## Sn2IF3 (C2221)
DFT (r2SCAN) results
energy spacing of the two uppermost valence bands: 0.16 eV

## Al2O9P2Tl2 (#2)
DFT (r2SCAN) results
energy spacing of the two uppermost valence bands: 0.24 eV

## Cd2SeTe2Zn (#36)
r2SCAN+rVV10 results
energy spacing of the two uppermost valence bands: 0.00 eV

## C2H3N3O4SZn (#2)
r2SCAN+rVV10 results
energy spacing of the two uppermost valence bands: 0.01 eV

## RbAu2PS4 (I222)
r2SCAN+rVV10 results
energy spacing of the two uppermost valence bands: 0.56 eV

## sulvanite-type Cu3VTe4 (P-43m)
r2SCAN+rVV10 results
energy spacing of the two uppermost valence bands: 0.00 eV

## BaNb2O4 (#57)
DFT (r2SCAN) results
energy spacing of the two uppermost valence bands: 0.37 eV

## InIrMgTi (#216)
DFT (r2SCAN) results
energy spacing of the two uppermost valence bands: 0.00 eV

## AuBrFr2 (#166)
r2SCAN+rVV10 results
energy spacing of the two uppermost valence bands: 0.96 eV

## H8K5Rb3 (#166)
DFT (r2SCAN) results
energy spacing of the two uppermost valence bands: 0.06 eV

## ClO4PbRe (#12)
r2SCAN+rVV10 results
energy spacing of the two uppermost valence bands: 0.17 eV

## cubic O2Zr
DFT (r2SCAN) results
energy spacing of the two uppermost valence bands: 1.31 eV

## C9H7N3 (#2)
r2SCAN+rVV10 results
energy spacing of the two uppermost valence bands: 0.03 eV

## AcO6Ra2Ta (#12)
DFT (r2SCAN) results
energy spacing of the two uppermost valence bands: 0.00 eV

## K2LiCdCl5 (Cmc21)
r2SCAN+rVV10 results
energy spacing of the two uppermost valence bands: 0.00 eV

## CsBiMgBr6 (P312)
r2SCAN+rVV10 results
energy spacing of the two uppermost valence bands: 0.35 eV